DFT results

When hexagonal V6Ge2Si (P-62m, no. 189) is calculated with DFT-r2SCAN, the crystallographic density Dx is 6.31 g/cm3, the cohesive energy is 4.89 eV/atom and the N(EF) is 0.68 per eV per atom.
We ran r²SCAN+U on monoclinic GaCrO3 (P21/m, no. 11) and found that its crystallographic density Dx is 5.07 g/cm3 and its E_hull (compound itself excluded from the hull) is 19 meV atom⁻¹.
When CoF2 (P42/mnm) is calculated with r²SCAN+U, the crystallographic density Dx is 4.59 g/cm3 and the E_hull (compound itself excluded from the hull) is -367 meV atom⁻¹. Experimentally, it has a density of 4.46 g/cm³ (298 K).
We ran r²SCAN+rVV10 on Tl2HfSe3 (P21/m) and found that its crystallographic density Dx is 8.22 g/cm3, its E_hull (compound itself excluded from the hull) is -10 meV atom⁻¹ and its cohesive energy is 4.28 eV/atom.
We ran r²SCAN+rVV10 on YAg2BiSe4 (C2/m) and found that its crystallographic density Dx is 7.15 g/cm3, its E_hull (compound itself excluded from the hull) is 24 meV atom⁻¹ and its cohesive energy is 3.86 eV/atom.
We ran DFT-r2SCAN on V2O4F (C2/c) and found that its crystallographic density Dx is 4.19 g/cm3 and its cohesive energy is 5.71 eV/atom.
We ran DFT-r2SCAN on PdTa2S6 (C2/m) and found that its crystallographic density Dx is 6.48 g/cm3, its E_hull (compound itself excluded from the hull) is 47 meV atom⁻¹ and its cohesive energy is 5.10 eV/atom.
We ran PBE+D3(BJ) on rhombohedral Al2SeS (R3m, no. 160) and found that its crystallographic density Dx is 2.992 g/cm3, its average distance from each atom to its closest neighbor is 2.382 Å, its lattice parameter a is 3.637 Å, its c-axis length is 47.97 Å and its average Al-site bond length (4 nearest neighbors) is 2.428 Å.
When hexagonal manganous oxide (MnO) (P63/mmc, no. 194) is calculated with r²SCAN+U, the crystallographic density Dx is 5.36 g/cm3 and the E_hull (compound itself excluded from the hull) is 38 meV atom⁻¹. Experiment gives MnO (manganosite, Fm-3m) a density of 5.36 g/cm³.
We ran DFT-r2SCAN on tetragonal Pb2MnO4 (P42/mbc, no. 135) and found that its crystallographic density Dx is 8.22 g/cm3, its E_hull (compound itself excluded from the hull) is 36 meV atom⁻¹ and its cohesive energy is 4.47 eV/atom.
When monoclinic Hg8Br3Cl (Cm, no. 8) is calculated with r²SCAN+D3, the crystallographic density Dx is 9.39 g/cm3 and the E_hull (compound itself excluded from the hull) is 12 meV atom⁻¹.
We ran r²SCAN+D4 on orthorhombic antimony oxysulfide (Sb2OS2) (Pmmn, no. 59) and found that its crystallographic density Dx is 4.43 g/cm3 and its E_hull (compound itself excluded from the hull) is 97 meV atom⁻¹. When Sb2OS2 (kermesite, P-1) is measured, the density is 4.7 g/cm³.
We ran DFT-PBEsol on tetragonal HfZrC2 (P4/mmm, no. 123) and found that its crystallographic density Dx is 9.778 g/cm3, its average distance from each atom to its closest neighbor is 2.319 Å, its lattice parameter a is 3.280 Å, its c-axis length is 4.637 Å and its average Zr-site bond length (6 nearest neighbors) is 2.319 Å.
We ran r²SCAN+rVV10 on rhombohedral germanium(II) selenide and found that its crystallographic density Dx is 5.49 g/cm3, its E_hull (compound itself excluded from the hull) is 53 meV atom⁻¹ and its cohesive energy is 3.57 eV/atom. Experiment gives GeSe (Pnma) a density of 5.6 g/cm³ and a cohesive energy of 642 kJ/mol (heats of formation).
We ran DFT-r2SCAN on tetragonal Zn4GaPS4 (I-4, no. 82) and found that its crystallographic density Dx is 4.09 g/cm3, its E_hull (compound itself excluded from the hull) is 87 meV atom⁻¹ and its cohesive energy is 3.20 eV/atom.
When tetragonal Ca5Mn4O9 (I4/mmm, no. 139) is calculated with r²SCAN+U, the crystallographic density Dx is 4.16 g/cm3.
When orthorhombic Hf7Ni6Sn7 (Amm2, no. 38) is calculated with DFT-PBE, the crystallographic density Dx is 10.38 g/cm3, the E_hull (compound itself excluded from the hull) is 45 meV atom⁻¹, the cohesive energy is 5.33 eV/atom and the N(EF) is 0.14 per eV per atom.
When cubic Os2AlSi (Fm-3m, no. 225) is calculated with DFT-r2SCAN, the crystallographic density Dx is 13.99 g/cm3, the cohesive energy is 6.56 eV/atom and the N(EF) is 0.44 per eV per atom.
We ran DFT-r2SCAN on orthorhombic YPtAl (Pnma, no. 62) and found that its crystallographic density Dx is 8.78 g/cm3, its E_hull (compound itself excluded from the hull) is -71 meV atom⁻¹, its cohesive energy is 5.71 eV/atom and its N(EF) is 0.47 per eV per atom.
When monoclinic NaHg2ScO4 (P2/m, no. 10) is calculated with DFT-r2SCAN, the crystallographic density Dx is 7.49 g/cm3, the E_hull (compound itself excluded from the hull) is 22 meV atom⁻¹ and the cohesive energy is 3.91 eV/atom.
When La3Nb2N6 (I4/mmm) is calculated with DFT-r2SCAN, the crystallographic density Dx is 6.81 g/cm3, the E_hull (compound itself excluded from the hull) is -213 meV atom⁻¹, the cohesive energy is 6.41 eV/atom and the N(EF) is 0.17 per eV per atom.
When cubic Y2PdPt (Fm-3m, no. 225) is calculated with DFT-PBEsol, the crystallographic density Dx is 9.65 g/cm3 and the N(EF) is 0.57 per eV per atom.
We ran DFT-PBE on trigonal SrIn2AsP (P-3m1, no. 164) and found that its crystallographic density Dx is 5.00 g/cm3, its E_hull (compound itself excluded from the hull) is 5 meV atom⁻¹, its cohesive energy is 3.15 eV/atom and its N(EF) is 0.002 per eV per atom.
We ran DFT-PBE on rhombohedral Cs2Hf4O9 (R-3m, no. 166) and found that its crystallographic density Dx is 7.82 g/cm3, its E_hull (compound itself excluded from the hull) is 97 meV atom⁻¹ and its cohesive energy is 6.64 eV/atom.